First-principles data

Q: What does GGA-PBEsol give for rutile RuO2?
A: The intrinsic resistivity at 300 K is 39.6 uOhm cm.
Experiment gives it a resistivity of 35 μΩ cm (rutile, 300 K).

Task: estimate the GGA-PBEsol result for rock-salt ZrN [Fm-3m] (-1.5% biaxial strain in the (001) plane).
Answer: frequency of the lowest Γ-point optical mode (negative values denote imaginary frequencies) 486.3 cm-1, phonon-induced electrical resistivity parallel to the basal plane at 300 K 9.552 uOhm cm, ρc (phonon-limited, 300 K) 11.89 uOhm cm, dimensionless electron–phonon coupling λel-ph 0.664 and electronic mean free path ℓ at 300 K 6.596 nm
Experimentally, unstrained ZrN (Fm-3m) has a resistivity of 21.1 μΩ cm (298 K), a resistivity of 20 μΩ cm (ceramic) and an electron–phonon coupling constant of 0.67.

Q: What does r2SCAN+U give for orthorhombic CsKVF7 [Cmme, No. 67]?
A: The magnetic moment per atom is 0.00 μB/atom.

Q: What does r²SCAN give for PrPt3P [P4/nmm]?
A: The mean atomic volume is 18.2 Å3/atom.